We ran r²SCAN on MgY2Ni4Si3 in P-4m2 and found that its formation energy is -0.72 eV/atom.
We ran r²SCAN on Nb5Pd4Pt in P4/mmm, #123 and found that its formation energy is -0.38 eV/atom.
We ran r²SCAN+rVV10 on Cd2AsBr in I-42d, #122 and found that its formation energy is -0.45 eV/atom.
We ran r²SCAN on TiSiC2 in P6_3mc, #186 and found that its formation energy is -0.26 eV/atom.
When Zr2TaIn in P4/mmm, #123 is calculated with LDA, the formation energy is -0.19 eV/atom.
We ran PBEsol on UB4 in P4/mbm, #127 and found that its formation energy is -0.49 eV/atom. Experimentally, it has a formation enthalpy of -245.7 kJ/mol (298 K).
We ran r²SCAN+rVV10 on NaLiSn2Br6 in R3, #146 and found that its formation energy is -1.17 eV/atom.
When Bi4HgS7 in Cm is calculated with r²SCAN+rVV10, the formation energy is -0.40 eV/atom.